DFT results

Hf₀.₅₇Ta₀.₂₂Nb₀.₁₃Al₀.₀₈O₂.₁₃ glass was studied in r2SCAN with HSE06's shift (remark: a learned potential made the glass), where its calculated Tauc gap energy E_T equals 4.297 eV and its real part of the refractive index at 633 nm equals 2.122.
RbLiAg₂Te₂ in C2/m was studied in HSE06 hybrid DFT, where its calculated band gap equals 1.18 eV.
CsRb3K2F6 in C2/m was studied in r2SCAN meta-GGA, where its first-neighbor distance r(Rb–F) equals 2.71 angstrom, its first-neighbor distance r(K–F) equals 2.72 angstrom and its first-neighbor distance r(Cs–F) equals 2.90 angstrom.
Na₃GdBr₆ in P2₁/c was studied in r2SCAN+rVV10, where its u_rms(Na) along a at 298 K equals 0.202 angstrom, its rms vibrational amplitude of Na in the b direction at 298 K equals 0.168 angstrom, its rms displacement of Na along c at 298 K equals 0.241 angstrom, its u_rms(Gd) along a at 298 K equals 0.140 angstrom, its rms vibrational amplitude of Gd in the b direction at 298 K equals 0.128 angstrom and its rms displacement of Gd along c at 298 K equals 0.140 angstrom.
TaNb5S6 in P-31m (+3% biaxial strain in the (0001) plane) was studied in r2SCAN+SOC (remark: doubtful), where its energy difference ΔE with respect to the unstrained lattice equals 24.36 meV atom⁻¹.
SrPt₂Cd₃ in P6/mmm was studied in r2SCAN meta-GGA, where its ΔH_f equals -0.52 eV atom⁻¹.
Within r2SCAN+rVV10 shifted to the HSE06 gap, NaSr₂AcTe₄ in P2/m is found to have a static refractive index n(0) of 2.41, an electronic contribution to the dielectric constant of 5.82, an index of refraction n for 589 nm light of 2.63, a long-wavelength Δn of 0.055, a birefringence at 589 nm of 0.070 and a photon energy at which the direct absorption coefficient reaches 1 μm⁻¹ of 2.76 eV.
Within HSE06 hybrid DFT, Sc₁₄Hf₁₄Ir₁₉Pd₂ in P1 (near configuration) (remark: doubtful: it includes the strain energy of another functional's geometry) is found to have an energy of the pair relative to the two isolated defects of -0.009 eV.
Within r2SCAN meta-GGA, MnGeO in P1 is found to have a rigidity modulus of 31.1 GPa, an E-modulus of 80.4 GPa, a Poisson's coefficient ν of 0.29, a mass density of 5.37 g/cm3, a bulk modulus of 58.7 GPa and a universal anisotropy of 1.6.
CoH₁₀As₄O₁₆ in P-1 was studied in r2SCAN+U+rVV10, where its ΔH_f equals -1.23 eV atom⁻¹.
FeV2O6 in C2/m was studied in r2SCAN+U, where its Néel point equals 8.3 K, its T_MF equals 12 K, its Weiss temperature θ_W equals 8.8 K, its magnon energy bandwidth equals 2.4 meV, its maximum magnon velocity equals 0.31 km s⁻¹ and its slowest spin-wave velocity v_sw equals 0.17 km s⁻¹.
Within r2SCAN+rVV10, PbSb4S7 in P21/m is found to have a ΔH_f of -0.38 eV atom⁻¹.